{"formula": "Co1 Ir1 O8 Rh2", "sg": "P2/m", "xc": "r2SCAN+U", "magnetisation μ_0M [T]": 0.047, "spin polarisation at the Fermi level [%]": -25}
{"formula": "NiSi2O5", "sg": "Pbam", "xc": "r2SCAN+U", "density [g cm⁻³]": 3.67, "E_hull (compound itself excluded from the hull) [meV per atom]": 70}
{"formula": "MgHg2", "sg": "I4/mmm", "case": "(110) surface, ending in MgHg2 over MgHg2", "xc": "r²SCAN", "surface energy [J m-2]": 0.34}
{"formula": "Mn1 Nb1 O8 P2", "sg": "P2₁/m", "xc": "r2SCAN+U", "n(Mn 3d) per atom summed over filled states": 5.1, "occupied Mn 3d band center relative to the valence band maximum [eV]": -3.84, "n(Nb 4d) per atom summed over filled states": 2.8, "occupied Nb 4d band center relative to the valence band maximum [eV]": -5.12, "n(P 3p) per atom summed over filled states": 1.0, "occupied P 3p band center relative to the valence band maximum [eV]": -8.08}
{"formula": "cubic CoO", "sg": "Fm3̄m", "xc": "r2SCANh", "remark": "in its own antiferromagnetic order", "magnetic moment per atom [μ_B/atom]": 0.00}
{"formula": "As4 Ni1 Pd3 Ti2 Zr1", "sg": "Pm", "xc": "r²SCAN", "EFG tensor eigenvalue V_zz for Zr [×10²¹ V/m²]": -3.66, "Zr quadrupolar asymmetry parameter η_Q": 0.02, "magnitude of the Zr quadrupole coupling constant [MHz]": 15.6, "highest Zr NQR frequency [MHz]": 4.67, "EFG tensor eigenvalue V_zz for Ni [×10²¹ V/m²]": 3.76, "Ni quadrupolar asymmetry parameter η_Q": 0.18}
{"formula": "monoclinic CuAl(001)/B1 MgO(100)", "xc": "r2SCAN+rVV10", "remark": "this method failed a lab check: work of separation", "interface separation energy [J m-2]": 0.879}
{"formula": "Mg2 O6 Pb1 Zr1", "sg": "R3", "case": "lattice fixed to that of Mg₂ZrSnO₆", "xc": "RS-DDH", "calculated minimum direct band gap [eV]": 4.372}